Task: estimate the PBEsol result for a neutral O self-interstitial in Ba2SrReO6 in No. 12 (30-atom supercell, elemental reference states).
Answer: formation energy -1.11 eV

Q: What does HSE06+BSE give for mercuric hexafluorosilicate in No. 148?
A: The binding energy of the lowest Q = 0 exciton is 2.229 eV, the lowest optically allowed excitonic transition energy is 4.534 eV and the refractive index n at 589 nm with electron-hole interaction is 1.571.

Q: What does r²SCAN + spin-orbit coupling give for LaMgAuP2 in No. 156 (remark: The undoped crystal's own electrons and holes change the coefficient by 10 μV/K or more up to 10¹⁸ per cm³ at 600 K and up to 10¹⁹ at 900 K, and the second set's often at heavier doping and lower temperature too. Those values hang on the gap, and on giving electrons and holes the same relaxation time. r2SCAN usually makes a gap too narrow. HSE06 gives these bands a gap of 0.81 eV)?
A: The S (undoped, τ ∝ 1/DOS, 600 K) is 322 μV/K and the S (undoped, τ ∝ 1/DOS, 900 K) is 225 μV/K.

Q: What does r²SCAN+rVV10 give for the CrB-type NiB(111)/cubic AlP(110) interface (remark: this method failed a lab check: work of separation)?
A: The W_sep is 1.60 J/m^2.

Task: estimate the r²SCAN+rVV10 result for the tetragonal NbP(001)/cementite-type Cr3C(001) interface.
Answer: shortest distance across the interface 2.36 Å

Task: estimate the strained cells' levels (r²SCAN, without spin-orbit coupling) result for Tl2Ni2O7 in C2.
Answer: deformation potential constant E_1 for electrons 3.4 eV

Q: What does r2SCAN give for Ni2CuAl in No. 123?
A: The stiffness matrix element C13 is 168.0 GPa, the stiffness matrix element C33 is 232.6 GPa, the stiffness matrix element C44 is 146.0 GPa, the Poisson's ratio (Hill) is 0.297, the polycrystalline longitudinal sound velocity is 6.312 km/s and the transverse sound velocity v_t of the polycrystalline aggregate is 3.392 km/s.

Q: What does r²SCAN+U and HSE06 give for ludwigite-type Ni2AlO2(BO3)?
A: The electronic contribution to the dielectric constant is 3.60, the ionic dielectric constant is 4.76, the refraction index is 1.90, the linear birefringence is 0.106, the normal-incidence reflectivity from ε_∞ is 0.096 and the electronic polarisability is 8.88 Å³ per formula unit.